Simulation summary

With PBE, we obtain for TbAuGe (space group P63mc) a unit-cell volume (Z = 2) of 128.2 Å³ and a volume per atom of 21.37 Å³.
With r2SCAN+rVV10, we obtain for HgAtF (space group P-1) a unit-cell volume (6 atoms) of 174.7 Å³.
With r2SCAN, we obtain for Ga3In2N5 (space group Imm2) a unit-cell volume of 258.6 Å³ and a number of formula units Z of 2.
Calculations on Al3InN4 (space group I-42m) with r2SCAN+rVV10 yield a unit-cell volume of 183.7 Å³ and a number of formula units Z of 2.